Calculated properties

Within r²SCAN, LiAg4F7 (P1) is found to have a number of 4d electrons per silver atom in filled states of 9.6, an Ag 4d-band center vs. VBM (occupied states) of -1.83 eV, a number of 2p electrons per fluorine atom in filled states of 5.7 and a F 2p-band center vs. VBM (occupied states) of -3.73 eV.

MnBr2 (P-3m1) was studied in r2SCAN+U+rVV10, where its number of 3d electrons per manganese atom in filled states equals 5.2, its Mn 3d-band center vs. VBM (occupied states) equals -3.28 eV, its number of 4p electrons per bromine atom in filled states equals 5.6 and its Br 4p-band center vs. VBM (occupied states) equals -2.26 eV.

Within r²SCAN, SrAg2Ga6 (Immm) is found to have a number of 4d electrons per silver atom in filled states of 9.7, an Ag 4d-band center vs. EF (occupied states) of -5.31 eV, a number of 4s electrons per gallium atom in filled states of 1.1, a Ga 4s-band center vs. EF (occupied states) of -6.66 eV, a number of 4p electrons per gallium atom in filled states of 2.3 and a Ga 4p-band center vs. EF (occupied states) of -3.24 eV.

Within r²SCAN, ScIr2Ga (Fm-3m) is found to have a number of 3d electrons per scandium atom in filled states of 1.9, a Sc 3d-band center vs. EF (occupied states) of -3.48 eV, a number of 5d electrons per iridium atom in filled states of 8.1, an Ir 5d-band center vs. EF (occupied states) of -3.42 eV, a number of 4s electrons per gallium atom in filled states of 1.1 and a Ga 4s-band center vs. EF (occupied states) of -8.10 eV.

CrVSe4 (P2/m) was studied in r2SCAN+rVV10, where its number of 3d electrons per chromium atom in filled states equals 4.8, its Cr 3d-band center vs. EF (occupied states) equals -2.16 eV, its number of 3d electrons per vanadium atom in filled states equals 3.7, its V 3d-band center vs. EF (occupied states) equals -2.35 eV, its number of 4p electrons per selenium atom in filled states equals 4.4 and its Se 4p-band center vs. EF (occupied states) equals -2.91 eV.

Within r²SCAN, Ag12Zn3Ga (P4/mmm) is found to have a number of 4p electrons per gallium atom in filled states of 2.6 and a Ga 4p-band center vs. EF (occupied states) of -3.35 eV.

Within r²SCAN, Cr5B3 (I4/mcm) is found to have a number of 3d electrons per chromium atom in filled states of 5.1, a Cr 3d-band center vs. EF (occupied states) of -2.87 eV, a number of 2p electrons per boron atom in filled states of 2.6 and a B 2p-band center vs. EF (occupied states) of -4.55 eV.

Ti2Ir2Cu2GaAl (P-4m2) was studied in r²SCAN, where its number of 3d electrons per titanium atom in filled states equals 2.9, its Ti 3d-band center vs. EF (occupied states) equals -2.48 eV, its number of 5d electrons per iridium atom in filled states equals 8.1, its Ir 5d-band center vs. EF (occupied states) equals -3.34 eV, its number of 3d electrons per copper atom in filled states equals 9.7 and its Cu 3d-band center vs. EF (occupied states) equals -3.49 eV.

Within r²SCAN, Ca3Au7Sn3 (P63/m) is found to have a number of 5d electrons per gold atom in filled states of 9.8, an Au 5d-band center vs. EF (occupied states) of -4.56 eV, a number of 5s electrons per tin atom in filled states of 1.7, a Sn 5s-band center vs. EF (occupied states) of -7.32 eV, a number of 5p electrons per tin atom in filled states of 3.3 and a Sn 5p-band center vs. EF (occupied states) of -2.98 eV.

Within r2SCAN+rVV10, GeAsP (P21) is found to have a number of 4s electrons per germanium atom in filled states of 1.3, a Ge 4s-band center vs. VBM (occupied states) of -9.10 eV, a number of 4p electrons per germanium atom in filled states of 2.5, a number of 4s electrons per arsenic atom in filled states of 1.7, an As 4s-band center vs. VBM (occupied states) of -10.41 eV and a number of 4p electrons per arsenic atom in filled states of 3.3.

Within r2SCAN+rVV10, Sr6BiP2I3 (C2/m) is found to have a number of 6s electrons per bismuth atom in filled states of 1.8, a Bi 6s-band center vs. VBM (occupied states) of -9.63 eV, a number of 6p electrons per bismuth atom in filled states of 5.0, a Bi 6p-band center vs. VBM (occupied states) of -0.96 eV, a number of 3p electrons per phosphorus atom in filled states of 5.0 and a P 3p-band center vs. VBM (occupied states) of -1.39 eV.

Zn2ScAsO6 (C2/c) was studied in r²SCAN, where its number of 4p electrons per arsenic atom in filled states equals 1.1, its As 4p-band center vs. VBM (occupied states) equals -5.41 eV, its number of 2p electrons per oxygen atom in filled states equals 5.1 and its O 2p-band center vs. VBM (occupied states) equals -2.53 eV.

Ba2InGa3Sn4 (P-4m2) was studied in r²SCAN, where its number of 5p electrons per tin atom in filled states equals 2.8 and its Sn 5p-band center vs. EF (occupied states) equals -3.01 eV.

Sr2Ga3Ge4 (Cmce) was studied in r²SCAN, where its number of 4p electrons per germanium atom in filled states equals 2.9 and its Ge 4p-band center vs. EF (occupied states) equals -2.62 eV.

Within r2SCAN+rVV10, InSn2Br5 (I4/mcm) is found to have a number of 4p electrons per bromine atom in filled states of 5.3 and a Br 4p-band center vs. VBM (occupied states) of -2.18 eV.

Within r2SCAN+rVV10, La6In2ON (Fm-3m) is found to have a number of 5p electrons per indium atom in filled states of 2.2, an In 5p-band center vs. EF (occupied states) of -1.26 eV, a number of 2p electrons per oxygen atom in filled states of 4.7, an O 2p-band center vs. EF (occupied states) of -5.28 eV, a number of 2p electrons per nitrogen atom in filled states of 3.8 and a N 2p-band center vs. EF (occupied states) of -3.20 eV.